DFT results

Compound & Space group & Functional & Result \\
\hline
MoNTa & P4/nmm & DFT (PBEsol) & cell volume (6 atoms) 72.89 Å³; volume per atom 12.15 Å³ \\
Ba$_2$Ga$_5$Ni$_3$ & Ibam & r2SCAN meta-GGA & cell volume 811.2 Å³; number of atoms in the cell 40; volume per atom 20.28 Å³ \\
Al$_4$NbTi$_3$ & C2 & MACE-MPA-0 (machine-learned potential) & cell volume (Z = 2) 262.0 Å³; volume per atom 16.37 Å³ \\
CoRhVZn & P4mm & r2SCAN meta-GGA & cell volume 50.84 Å³; number of formula units Z 1 \\